Compound; Space group; Case; Method; Remark; Result
Y4GeS3; R-3m; -; r2SCAN; -; "reflectance (450 nm) 26 %; reflectance (550 nm) 32 %; reflectance (633 nm) 38 %; reflectance (650 nm) 39 %"
Ir2Au; I4/mmm; on the lattice of Ir2Pt; r2SCAN+SOC; -; computed band gap 0.00 eV
C45H27EuO6; P1; (010) slab, H termination above H, H, half a layer of C, half a layer of C, H, C, C, C (out of HC) and C; r2SCAN+rVV10; -; work function 4.26 eV
Rh4MgCa2P3; P-4m2; -; r2SCAN; -; resistivity times mean free path along worst axis 22.9 ×10⁻¹⁶ Ω m²
Al16Pt3Sc4; P4/mmm; -; r2SCAN; -; "electrons per atom (filled shells, Sc 3d) 2.1; band centre from the Fermi level (filled shells, Sc 3d) -2.29 eV; electrons per atom (filled shells, Pt 5d) 9.0; band centre from the Fermi level (filled shells, Pt 5d) -5.19 eV; electrons per atom (filled shells, Al 3p) 2.2; band centre from the Fermi level (filled shells, Al 3p) -3.99 eV"
Y6AgAl3; P21/m; -; r2SCAN; -; "field gradient Vzz (Ag) 1.73 ×10²¹ V/m²; field gradient's asymmetry (Ag) 0.60"
Sr5Au2O8; I4/mmm; -; r2SCAN; -; magnetic moment 0.00 μB/atom
MoAl2F9; P-3m1; -; r2SCAN+U; -; "electron mass (in the ab plane) 4.5 m_e; electron mass (along c) 8.6 m_e"
Ca3MgFe2C6O18; P-1; -; r2SCAN+U; -; "mean on site force constant (Ca) 125 N/m; mean on site force constant (Mg) 158 N/m; mean on site force constant (Fe) 157 N/m; mean on site force constant (C) 900 N/m; mean on site force constant (O) 397 N/m"
ordered CrSn0.5Ge1.5; Amm2; -; PET-OMat-S (machine-learned potential); -; formation energy 0.19 eV/atom
PtBa3Sb2; Pnma; -; r2SCAN+rVV10; -; "nearest neighbours (Pt–Sb) 2.84 Å; nearest neighbours (Ba–Pt) 3.23 Å"
CaOs4Si2; Cmmm; -; r2SCAN; -; "interband ε2 (0.5 eV) 1.7; interband ε2 (0.75 eV) 4.3; interband ε2 (1 eV) 13; interband ε2 (1.25 eV) 18; interband ε2 (1.5 eV) 17; interband ε2 (2 eV) 23"
Ga3Zn2Cu3S8; P-4; -; r2SCAN; -; "density 4.34 g/cm³; energy above competing phases 3 meV/atom; cohesive energy 3.70 eV/atom"
1L-α-In2Se3 (octahedral In down)/NiAl(110) interface; -; -; r2SCAN+rVV10; the sheet didn't stay whole; "unrelaxed work of separation 1.81 J/m²; spacing 2.12 Å; work function of the contact 4.88 eV; change of vacuum level on adding the sheet -0.0970 eV"
TaMoNi14; P4/mmm; -; r2SCAN; -; net spin moment (with spin-orbit coupling) 4.06 μB per formula unit
BiPd15Mg4; P4/mmm; -; r2SCAN; -; "shear modulus 41.3 GPa; Young's modulus 113 GPa; Poisson ratio 0.37; density 10.1 g/cm³; hydrostatic bulk modulus 144 GPa; universal anisotropy index 1.7"